DFT results

Nb5AlSn2 [I4/mcm]; r²SCAN; E_f: -0.29 eV atom⁻¹
tungsten telluride [R3m], holes; r²SCAN with spin–orbit coupling (remark: The undoped crystal's own electrons and holes change the coefficient by 10 μV/K or more up to 10¹⁹ per cm³ at 900 K, and the second set's often at heavier doping and lower temperature too. Those values hang on the gap, and on giving electrons and holes the same relaxation time. r2SCAN usually makes a gap too narrow. HSE06 gives these bands a gap of 0.96 eV); 300 K Seebeck coefficient when doped to 1e+18 carriers per cubic centimeter: 501 μV/K; 300 K Seebeck coefficient when doped to 1e+19 carriers per cubic centimeter: 304 μV/K; 300 K Seebeck coefficient when doped to 1e+20 carriers per cubic centimeter: 117 μV/K; 300 K Seebeck coefficient when doped to 1e+21 carriers per cubic centimeter: 34 μV/K
calcium selenogallate [I422], calcium antisite on the gallium site; r²SCAN+rVV10 with HSE06 band edges; no. of unpaired electrons for defect charge +3: 0.00; no. of unpaired electrons for defect charge +1: 0.00; no. of unpaired electrons for defect charge 0: 1; no. of unpaired electrons for defect charge -1: 0.00
Ba2HfO6Tc [Fm-3m]; r²SCAN shifted to the HSE06 gap; α_dir(589 nm): 0.00 per μm; η_max of an ideal 0.5 μm thick solar cell (direct transitions only): 1.9 %
Ir2ZnZr [P4/mmm]; HSE (remark: without LO-TO splitting); highest optical phonon frequency at Γ: 222 cm-1
FeSc6Se2 [P-62m], (10-10) surface plane, 19.0 Å thick film; r²SCAN; extent of the slab's atomic coordinates along the surface normal: 17.45 Å
Pnma ScAlO3(100) on F-43m AlAs(110); r²SCAN+rVV10 with HSE06 band edges; valence band offset of ScAlO3 with respect to AlAs: -3.37 eV; conduction band offset of ScAlO3 with respect to AlAs: 1.19 eV
CuGePS [R3m], pair: Cu Ge; a learned potential, in random cells that it relaxed and DFT didn't; chemical ordering energy from an ML potential on its own optimized structures, without DFT reoptimization: 179 meV per atom
Fe4Ni2Pt3 [C2/m]; GGA-PBEsol; magnetic moment per atom: 1.48 μ_B/atom
Al4ScTa2 [I4/mmm], cadmium dopant on a scandium site, substituted fraction x = 1/4; GGA-PBEsol; near-Fermi-level density of states (DOS, window half-width ≈ 0.4 eV): 0.472 states/eV per atom
Ge2LuNi [Immm]; r²SCAN; volume-normalised absorption cross-section of a small spherical particle in water over 400–700 nm: 13 μm²/μm³; volume-normalised absorption cross-section of a small spherical particle in water over 700–1350 nm: 5.7 μm²/μm³
K4MgW3O12 [P-1]; r²SCAN; principal component of the electric field gradient at the magnesium site: 1.61 ×10²¹ V/m²; Mg-site field-gradient asymmetry parameter: 0.93; Mg NQCC (absolute value): 7.75 MHz; highest NQR transition frequency for Mg: 2.08 MHz
HfNi2Sb2Zn [I-42d]; r²SCAN; Hf 5d contribution to N(EF) in states per eV per Hf atom: 0.061; Ni 3d contribution to N(EF) in states per eV per Ni atom: 0.034; Zn 3d contribution to N(EF) in states per eV per Zn atom: 0.00; Sb 5s contribution to N(EF) in states per eV per Sb atom: 0.005; Sb 5p contribution to N(EF) in states per eV per Sb atom: 0.009
NiPt6Rh5 [Immm]; r²SCAN; E_f: -0.04 eV atom⁻¹
GaTeY2 [R-3m], lutetium dopant on an yttrium site, substituted fraction x = 1/14; OFR2; near-Fermi-level density of states (DOS, window half-width ≈ 0.4 eV): 0.473 states/eV per atom
LaRuSi3 [I4mm]; r²SCAN; minimum over directions of the r2SCAN phonon-limited resistivity ρ at 300 K: 20.63 micro-ohm cm; maximum-to-minimum directional resistivity ratio from the r²SCAN functional: 1.55; phonon contribution to the resistivity at 77 K (Ziman formula, r2SCAN meta-GGA): 3.36 micro-ohm cm; temperature coefficient of resistivity (TCR) due to electron-phonon scattering at 300 K, calculated with r2SCAN: 0.382 % per K; Drude relaxation time at 300 K (r2SCAN): 9.9 fs; r2SCAN plasma frequency: 4.28 eV